Simulation summary

Q: What does r²SCAN+rVV10 give for C14H17N3O5 [P-1]?
A: The ΔE$_{hull}$ is 168 meV per atom, the atomisation energy per atom is 4.86 eV atom⁻¹ and the ρ is 1.50 g cm⁻³.

Task: estimate the r2SCAN result for SrCa$_2$WO$_6$ [R3] (at 600 kelvin).
Answer: lattice thermal conductivity along the a axis 2.1 W/(m·K), κ$_{ph}$ ∥ b 2.1 W/(m·K) and phonon thermal conductivity parallel to c 1.9 W/(m·K)

Q: What does r2SCAN give for MnFeAl$_4$ [P4/mmm] (remark: metallic, and in good metals electrons carry most of the heat)?
A: The ratio of bulk to shear moduli (K/G) is 1.28, the P-wave velocity V$_P$ is 7.21 km/s, the shear-wave speed c$_s$ is 4.46 km/s, the mean acoustic wave velocity is 4.91 km/s, the Θ$_D$ is 617 K and the minimum lattice thermal conductivity is 1.6 W/(m·K).

Q: What does r2SCAN give for Ta$_2$WSi$_6$ [C222]?
A: The Drude plasma energy ħΩ_p is 2.86 eV, the rms Fermi velocity ⟨v_F²⟩^(1/2) is 4.19 ×10⁵ m/s, the λ × ρ$_0$ is 28.7 ×10⁻¹⁶ Ω m², the minimum plasma frequency is 2.22 eV, the largest principal value of ω$_p$ is 3.41 eV and the ρλ product along the best axis is 25.0 ×10⁻¹⁶ Ω m².

Task: estimate the r²SCAN+rVV10 result for C₁₁H₈AgN₃O₃S [P-1].
Answer: hole mass along the b-axis 26 m0

Q: What does r2SCAN give for Mg2NbN3 [C2/c]?
A: The electron band mass is 0.68 m0.

Q: What does r²SCAN+U+rVV10 give for Mg2CoI6 [P-31m]?
A: The ΔE$_{hull}$ is 5 meV per atom, the ρ is 4.81 g cm⁻³ and the spin-orbit-corrected formation energy per atom is -0.884 eV atom⁻¹.

Q: What does r²SCAN+rVV10 give for C$_{10}$H$_{24}$N$_2$O$_2$ [P2$_1$]?
A: The ΔE$_{hull}$ is 105 meV per atom, the atomisation energy per atom is 4.17 eV atom⁻¹ and the ρ is 1.21 g cm⁻³.